DFT results

crystal  space group  theory  result
Ga5 Hf3  Pmmm  r²SCAN  unit-cell volume (8 atoms) 139.8 Å³
L12 FePt$_3$  -  revPBE  unit-cell volume (Z = 1) 60.44 Å³
K2PtH6  Fm-3m  PBE  unit-cell volume (Z = 4) 545.9 Å³; volume per atom 15.16 Å³
Mo2 Nb1 S8 Zr1  P-6m2  rev-vdW-DF2  unit-cell volume (12 atoms) 230.4 Å³
Hf3ZrO8  P-4m2  r²SCAN+SOC  unit-cell volume 133.7 Å³; number of formula units Z 1
beta1-trinickel silicide  -  revTPSS  unit-cell volume 41.24 Å³; number of formula units Z 1
Au2 Sr3  P4/mbm  r²SCAN  unit-cell volume (Z = 2) 322.6 Å³
Hf2 N2 Te1  P6$_3$/mmc  rev-vdW-DF2  unit-cell volume (Z = 2) 162.2 Å³; volume per atom 16.22 Å³
orthorhombic copper germanium selenide  -  r²SCAN  unit-cell volume 258.9 Å³; number of atoms in the cell 12
zincblende boron nitride  -  PET-OMat-S (machine-learned potential)  unit-cell volume (Z = 4) 47.55 Å³; volume per atom 5.944 Å³
As2 Cu1 Mg1 Sr1  P3m1  PBEsol  unit-cell volume (5 atoms) 111.6 Å³
yttrium scandate  Pnma  r²SCAN0  unit-cell volume 242.0 Å³; number of formula units Z 4
aluminum antimonide  I-4m2  PBE  unit-cell volume 93.78 Å³; number of atoms in the cell 4
La1 Pb1 Sn2  P4/mmm  PBEsol  unit-cell volume 109.5 Å³; number of formula units Z 1; volume per atom 27.38 Å³
rocksalt niobium carbide  -  PBE  unit-cell volume 90.35 Å³; number of formula units Z 4
Mo3 N2  R-3m  PBEsol  unit-cell volume (hexagonal axes, 15 atoms) 165.2 Å³